## Na2CsNbO4 (space group I-42m), -1% biaxial strain in the (001) plane
vdW-DF3-opt2 results
volume: 18 Å^3/atom

## AlP(001) contacted by YAu
r2SCAN with HSE06 band edges results
remark: this method failed its lab check
Schottky barrier height for electrons: 0.21 eV
Schottky barrier height for holes: 2.05 eV

## zinc-blende SiGe (space group F-43m), C on Si's site next to a vacancy of Ge, an ordered alloy
HSE06 results
remark: C_Si–v_Ge(-1) can rearrange into a lower defect; C_Si(0) can rearrange into a lower defect; v_Ge(-1) can rearrange into a lower defect
association energy (Fermi level in the middle of the gap, energy cost of separating the pair): 0.36 eV

## CoTi5N6 (space group C2/m)
r2SCAN results
max. atomic-sphere spin moment m_s: 2.13 μB